Calculated properties

Within SG4, Ni5AgSe (P4/mmm, no. 123) is found to have a unit-cell volume (Z = 1) of 87.35 Å³. Within DFT (PBEsol), GeSiO4 (C2, no. 5) is found to have a unit-cell volume of 380.1 Å³ and a number of formula units Z of 4. Li2AlBSe4 (I-4, no. 82) was studied in PET-OMAD-S (machine-learned potential), where its unit-cell volume equals 323.7 Å³ and its number of atoms in the cell equals 16. Within hybrid DFT (HSE06), LiRhSi2O6 (R3, no. 146) is found to have a unit-cell volume (hexagonal axes) of 250.9 Å³ and a number of atoms in the cell of 30. TiXe15N16H16O48F32 (Cm, no. 8) was studied in r²SCAN+D4, where its unit-cell volume (256 atoms) equals 3791 Å³ and its volume per atom equals 14.81 Å³. In2Ga3AlSb6 (P3m1, no. 156) was studied in DFT (PBEsol), where its unit-cell volume equals 368.1 Å³, its number of atoms in the cell equals 12 and its volume per atom equals 30.67 Å³. Pd4Se5S3 (R3, no. 146) was studied in DFT (r2SCAN), where its unit-cell volume (hexagonal axes) equals 689.9 Å³ and its number of formula units Z equals 3. Mn6O6TeF6 (R-3, no. 148) was studied in DFT (r2SCAN), where its unit-cell volume (hexagonal axes) equals 670.9 Å³ and its number of atoms in the cell equals 57. CsAlH5As3O12 (Cc, no. 9) was studied in DFT (r2SCAN), where its unit-cell volume equals 1035 Å³ and its number of formula units Z equals 4. Within DFT (r2SCAN), HfZrTa4 (F-43m, no. 216) is found to have a unit-cell volume of 481.7 Å³ and a number of formula units Z of 4. Within r²SCAN+rVV10, Sc7GeS5 (Cmcm) is found to have a unit-cell volume of 956.3 Å³ and a number of atoms in the cell of 52. Within r²SCAN+D3(BJ), PbGa2GeTe2 (C2/m, no. 12) is found to have a unit-cell volume (Z = 4) of 737.6 Å³. Within r²SCANh, Sr16Y7Bi8SiO48 (P1, no. 1) is found to have a unit-cell volume of 1178 Å³ and a number of formula units Z of 1. Sn4SiGe3 (R3m) was studied in DFT (r2SCAN), where its unit-cell volume (hexagonal axes, 24 atoms) equals 683.8 Å³. ZrTi3N3 (Cm) was studied in DFT (PBEsol), where its unit-cell volume equals 159.0 Å³ and its number of formula units Z equals 2. LiBaF3 (Pm-3m) was studied in PBE+D3, where its unit-cell volume (Z = 1) equals 63.85 Å³ and its volume per atom equals 12.77 Å³.